HSE06 hybrid DFT run on BiNaTe2 [R-3m] finished: total magnetic moment = 0.00 μB per formula unit
HSE06 hybrid DFT run on Cu3Ti2 [P4/nmm] finished: magnetic moment = 0.50 μB per formula unit
r2SCAN+rVV10 run on FeBrF [P2_1/c] finished: total moment μ_tot = 0.00 μB per formula unit
r2SCAN meta-GGA run on Co4YPr [F-43m] (remark: 4f moments left out; the magnetic order is undecided) finished: net moment per formula unit = 3.95 μB
r2SCAN meta-GGA run on GaSm3O6 [Cmc2_1] (remark: 4f moments left out) finished: total spin moment = 0.00 μB per formula unit
r2SCAN+rVV10 run on SrBaS2 [R-3m] finished: total spin moment per formula unit = 0.00 μB
DFT (PBEsol) run on D03 GaFe3 finished: total spin moment = 5.93 μB per formula unit
r2SCAN+rVV10 run on SnSO4Cl2 [P4/n] finished: magnetic moment = 0.00 μB per formula unit
r2SCAN meta-GGA run on SnMn2Ge [Pmmn] finished: total magnetic moment = 6.29 μB/formula unit
r2SCAN+rVV10 run on Bi2Pt2Sr [P2_1/m] finished: net magnetisation per formula unit = 0.00 Bohr magnetons
r2SCAN+rVV10 run on CsTaW3Te2S6 [P-6m2] finished: net magnetic moment = 0.00 μB/formula unit
r2SCAN meta-GGA run on GaRu3Y2 [R-3m] finished: magnetic moment = 1.99 μB per formula unit
HSE06 hybrid DFT run on ZrAsTe [Immm] finished: magnetic moment = 0.00 μB per formula unit
rev-vdW-DF2 run on FeOCl [Pmmn] (remark: in its own antiferromagnetic order) finished: total spin moment = 0.00 μB/formula unit
HSE06 hybrid DFT run on D03 AlFe3 finished: magnetic moment = 8.75 μB per formula unit
r2SCAN+rVV10 run on BeIrB [P4/nmm] finished: total spin moment = 0.00 μB per formula unit
r2SCAN meta-GGA run on TiTbO3F [C2/m] (remark: 4f moments left out) finished: magnetic moment per formula unit = 0.00 μB
DFT (PBEsol) run on Ni3SeO6 [R3] (remark: not the ground state) finished: total spin moment = 5.94 μB per formula unit
r2SCAN meta-GGA run on Mg2SiTe4 [Pnma] finished: net magnetisation per formula unit = 0.00 Bohr magnetons
PBEsol+SOC run on Zn2Pt3Fe [P4/mmm] finished: net moment = 3.57 μB/formula unit
HSE06 hybrid DFT run on Li8N2Te [I4_1md] finished: net magnetic moment = 0.00 μB per formula unit
WC run on Ni2CuFe4 [R-3m] (remark: another spin order may be lower) finished: magnetic moment per formula unit = 11.96 μB
r2SCAN meta-GGA run on Nb3Pt2O7 [Pmma] finished: total spin moment = 0.00 μB per formula unit
r2SCAN+U run on TiMnO4 [Cmmm] finished: total spin moment = 0.00 μB/formula unit
PBEsol+SOC run on HfFe2Si2 [Pbcm] (remark: other calculations of this phase find no net moment) finished: net magnetic moment = 0.91 μB per formula unit
r2SCAN meta-GGA run on Zn5Ni3 [Cmmm] finished: net magnetisation per formula unit = 0.00 Bohr magnetons
r2SCAN meta-GGA run on Ga12PdU4 [Im-3m] finished: total spin moment per formula unit = 0.00 μB
DFT (PBEsol) run on tetragonal perovskite RuSrO3 [I4/mcm] finished: net magnetisation per formula unit = 1.59 Bohr magnetons
r2SCAN meta-GGA run on Sn3RhBa [I4mm] finished: net magnetisation per formula unit = 0.00 Bohr magnetons
PBEsol+SOC run on Co3ZnGe2 [P6/mmm] (remark: other calculations of this phase find no net moment) finished: magnetic moment per formula unit = 1.06 μB
optB88-vdW run on FeNi [P-6m2] finished: total spin moment = 3.01 μB/formula unit
r2SCAN+U+rVV10 run on Fe5K3F15 [Pbam] (remark: the magnetic order is undecided) finished: total spin moment = 6.00 μB per formula unit